According to r²SCAN+rVV10, tetragonal K3AuBr2 (I4/mmm, tetragonal) has a DOS effective mass md* of the conduction band of 2.4 m₀, a conduction band effective density of states Nc at 300 K of 9.4e+19 per cm³, an energy offset of the second conduction band from the first of 1.11 eV, a valence-band hole effective mass of 4.7 m₀, a DOS effective mass m*_DOS (holes) of 10 m₀ and an effective density of states at the valence band edge at 300 K of 8.4e+20 per cm³.

At the r2SCAN level, orthorhombic Na4VO4(OH) (Pnma, orthorhombic) shows a DOS effective mass md* of the conduction band of 8.9 m₀, a conduction band effective density of states Nc at 300 K of 6.7e+20 per cm³, an energy offset of the second conduction band from the first of 0.00 eV, a valence-band hole effective mass of 16 m₀, a DOS effective mass m*_DOS (holes) of 21 m₀ and an effective density of states at the valence band edge at 300 K of 2.4e+21 per cm³.